First-principles data

With r²SCAN, we obtain for tetragonal Ag$_{6}$AuBi in P4/mmm, No. 123 an electrons per atom (filled shells, Ag 4d) of 9.9, a band centre from the Fermi level (filled shells, Ag 4d) of -4.76 eV, an electrons per atom (filled shells, Au 5d) of 9.8, a band centre from the Fermi level (filled shells, Au 5d) of -4.28 eV, an electrons per atom (filled shells, Bi 6s) of 1.9 and a band centre from the Fermi level (filled shells, Bi 6s) of -11.13 eV.

With r²SCAN, we obtain for BiInO4 in P21/c a bulk modulus of 152 GPa.